Computed values

murdochite-type Mg6MnO8; hybrid DFT (HSE06); volume of the unit cell (Z = 4) 583.8 Å³
tetragonal lithium scandium oxide (LiScO2) in P4/nmm, no. 129; DFT (r2SCAN); unit cell volume (Z = 2) 83.04 Å³